[HSE06] Ca2NAt (P63/mmc): theoretical smallest direct band-gap energy Eg,dir = 2.54 eV, theoretical band gap with SOC = 1.52 eV, theoretical minimum direct band gap with spin-orbit coupling = 1.52 eV
[HSE06] MgCd3Te4 (Amm2): theoretical smallest direct band-gap energy Eg,dir = 1.92 eV, theoretical band gap with SOC = 1.63 eV, theoretical minimum direct band gap with spin-orbit coupling = 1.63 eV
[HSE06] AgZn₂GaS₄ (I-42m): theoretical smallest direct band-gap energy Eg,dir = 2.65 eV, density = 4.35 g/cm³, ΔE vs. competing phases = 8 meV/atom
[HSE06] Bi₂Sn₅S₈ (P-3m1): theoretical smallest direct band-gap energy Eg,dir = 0.36 eV, theoretical band gap with SOC = 0.00 eV
[HSE06] Sr3C3Te (P-6m2): theoretical smallest direct band-gap energy Eg,dir = 2.36 eV, theoretical band gap with SOC = 1.59 eV, theoretical minimum direct band gap with spin-orbit coupling = 2.23 eV
[HSE06] GeICl (Pnma): theoretical smallest direct band-gap energy Eg,dir = 3.30 eV, theoretical band gap with SOC = 3.13 eV
[r2SCAN] Ca₄YO(BO₃)₃ (Cm): theoretical smallest direct band-gap energy Eg,dir = 5.14 eV
[HSE06] BaIn₂Sb₄ (Pnma): theoretical smallest direct band-gap energy Eg,dir = 0.63 eV, density = 6.14 g/cm³, ΔE vs. competing phases = 28 meV/atom; vs experimental value: band gap = 0.1 eV (approximate), density = 6.327 g/cm³ (orthorhombic, calculated from lattice parameters)
[HSE06] K₂SnO₃ (Pnma): theoretical smallest direct band-gap energy Eg,dir = 3.93 eV, theoretical band gap with SOC = 3.93 eV, theoretical minimum direct band gap with spin-orbit coupling = 3.93 eV
[r2SCAN] Zr₂GeO₆ (Pbcn): theoretical smallest direct band-gap energy Eg,dir = 4.55 eV
[r2SCAN] K-dawsonite (KAl(CO₃)(OH)₂): theoretical smallest direct band-gap energy Eg,dir = 5.99 eV
[HSE06] Na₂Mn(PO₄)F (P2₁/c): theoretical smallest direct band-gap energy Eg,dir = 5.04 eV
[HSE06] Na₂CeVO₄ (P2/m): theoretical smallest direct band-gap energy Eg,dir = 1.82 eV
[HSE06] CaSc₂PaS₆ (R3): theoretical smallest direct band-gap energy Eg,dir = 2.12 eV
[HSE06] SrAl4O7 (C2/c): theoretical smallest direct band-gap energy Eg,dir = 5.55 eV, theoretical band gap with SOC = 5.55 eV; vs experimental value: SrAl4O7 (C2/c): optical gap = 5.11 eV (powder, doped with 15% Dy3+, combustion synthesis, UV absorption)
[HSE06] CsNaPtBi₂ (Cmcm): theoretical smallest direct band-gap energy Eg,dir = 0.88 eV, theoretical band gap with SOC = 0.65 eV, theoretical minimum direct band gap with spin-orbit coupling = 0.83 eV
[HSE06] Rb₃KLi₂Bi₂ (P3m1): theoretical smallest direct band-gap energy Eg,dir = 0.56 eV, theoretical band gap with SOC = 0.00 eV
[HSE06] Sr₂Fe(CN)₂ (Ibam): theoretical smallest direct band-gap energy Eg,dir = 1.61 eV, theoretical band gap with SOC = 1.46 eV
[HSE06] C₁₈H₂₀CuN₆O₁₀ (P-1): theoretical smallest direct band-gap energy Eg,dir = 3.62 eV
[r²SCANh] alpha-FeP4 (P21/c), on the r2SCAN structure: theoretical smallest direct band-gap energy Eg,dir = 2.01 eV; vs experimental value: band gap = 0.32 eV (monoclinic, 300 K, thermal gap, twice the resistivity activation energy, resistivity vs temperature)
[HSE06] PbMn₃(PO₄)₃ (Imma): theoretical smallest direct band-gap energy Eg,dir = 1.60 eV, theoretical band gap with SOC = 1.58 eV
[HSE06] Tl₃Cu₃Ta₂S₈ (C2): theoretical smallest direct band-gap energy Eg,dir = 3.03 eV, theoretical band gap with SOC = 2.52 eV
[HSE06] Na₂ICl (R-3m): theoretical smallest direct band-gap energy Eg,dir = 4.26 eV, theoretical band gap with SOC = 3.89 eV, theoretical minimum direct band gap with spin-orbit coupling = 3.89 eV
[r2SCAN] K₂PaSbO₆ (P4/mmm): theoretical smallest direct band-gap energy Eg,dir = 3.25 eV, theoretical band gap with SOC = 2.97 eV